Simulation summary

* TiCuZn (space group #99): r²SCAN unit cell volume (6 atoms) 83.75 Å³
* Cu₄AgSn (space group #5): PBEsol cell volume V 166.9 Å³, number of atoms in the cell 12
* ordered Ba₀.₃Sr₀.₇ (space group #38): r²SCAN volume of the conventional unit cell (20 atoms) 1188 Å³, volume per atom 59.40 Å³
* NiPd (space group P-6m2): PBE volume of the unit cell (Z = 1) 26.80 Å³
* Cu₂HfP₂ (space group #164): HSE06 volume of the unit cell (Z = 1) 77.17 Å³
* Ga₄AlN₄As (space group #119): MACE-MPA-0 (machine-learned potential) (remark: doubtful: it relaxed to a cell whose proportions differ from the given one's by over 8%) unit cell volume 266.6 Å³, number of formula units Z 2
* ErRuAuSn (space group I-4m2): HSE12s volume of the conventional unit cell (Z = 2) 152.4 Å³
* Ca2Tm3As3TeS (space group Cm): r²SCAN unit cell volume (Z = 2) 501.2 Å³
* GeSi5 (space group I-4m2): rev-vdW-DF2 unit cell volume 248.6 Å³, number of atoms in the cell 12, volume per atom 20.72 Å³
* Li3Ag (space group Fm-3m): PW91 unit cell volume 270.2 Å³, number of formula units Z 4
* lithium superoxide (space group #136): MACE-MPA-0 (machine-learned potential) (remark: doubtful: it relaxed to a cell whose proportions differ from the given one's by over 8%) conventional cell volume 60.45 Å³, number of formula units Z 2
* CaMn₂P₂ (space group #164): SevenNet-l3i5 (machine-learned potential) unit cell volume 84.50 Å³, number of atoms in the cell 5
* ZrVCSi (space group #164): PET-OMAD-S (machine-learned potential) cell volume V (Z = 2) 107.0 Å³, volume per atom 13.38 Å³
* Li2Ba7Sn2P12O40 (space group P-1): MACE-MPA-0 (machine-learned potential) unit-cell volume (Z = 1) 967.3 Å³
* Pb2OFBr (space group Cmme): r²SCAN volume of the conventional unit cell 441.8 Å³, number of formula units Z 4, volume per atom 22.09 Å³
* RbNa₂NbO₄ (space group #11): r²SCAN unit cell volume (Z = 2) 272.6 Å³, volume per atom 17.04 Å³
* Ca₂Ni₃CuSiGe (space group #156): LDA unit cell volume 132.1 Å³, number of formula units Z 1
* calcium monosulfide (space group #160): PET-MAD-S 1.6 (machine-learned potential) unit cell volume (hexagonal axes) 281.0 Å³, number of formula units Z 6, volume per atom 23.41 Å³
* NaBiS2 (space group C2/m): PET-OMAD-S (machine-learned potential) conventional cell volume (Z = 2) 187.9 Å³, volume per atom 23.49 Å³
* AlGaSe₂Te (space group #160): r2SCAN+D3(BJ) volume of the conventional unit cell (hexagonal axes, Z = 3) 373.0 Å³, volume per atom 24.87 Å³
* W₃MoO₁₂ (space group #107): PET-MAD-S 1.6 (machine-learned potential) unit cell volume 447.6 Å³, number of formula units Z 2
* Cu₄ZnSn (space group #2): PET-OMat-S (machine-learned potential) conventional cell volume (6 atoms) 84.71 Å³
* Li₃Sn (space group #225): LDA unit-cell volume (Z = 4) 263.3 Å³
* Li₂HgGeS₂Se₂ (space group #5): LDA unit cell volume 346.9 Å³, number of formula units Z 2
* Sr8InN4 (space group R-3m): r²SCAN cell volume V (hexagonal axes, 39 atoms) 1222 Å³
* cinnabar (mercury(II) sulfide) (space group #154): HSE06+D3 cell volume 152.6 Å³, number of atoms in the cell 6
* CuMnAsO4 (space group Cmcm): r2SCAN+U cell volume V 327.9 Å³, number of formula units Z 4
* CdSbS₂Cl (space group #62): PET-OMat-S (machine-learned potential) unit cell volume (20 atoms) 493.5 Å³
* TaSbO₅ (space group #107): PBEsol unit cell volume 257.8 Å³, number of atoms in the cell 14
* ordered In₀.₅Ga₀.₅Sn (space group #123): r2SCAN+D3(BJ) (remark: doubtful: it relaxed to a cell whose proportions differ from the given one's by over 8%) unit-cell volume (4 atoms) 96.89 Å³, volume per atom 24.22 Å³
* BaInAlO₄ (space group #160): MACE-MPA-0 (machine-learned potential) unit cell volume (hexagonal axes) 308.1 Å³, number of formula units Z 3
* NiPt₅Rh₂ (space group #139): r²SCAN unit cell volume 231.1 Å³, number of formula units Z 2, volume per atom 14.44 Å³